First-principles data

crystal	symmetry	theory	remark	result
Sn7MoO16	P-1, #2	r²SCAN	the magnetic order is undecided	net magnetic moment 1.99 μB/formula unit
La3Th2As5	I4/mmm, #139	r²SCAN+rVV10	-	magnetic moment 0.00 μB/formula unit
Ni4O(PO4)2	P21/c, #14	r²SCAN+U	-	net moment per formula unit 4.00 μB
K14Co8O23	Cm, #8	r²SCAN+U	-	magnetic moment per formula unit 0.00 μB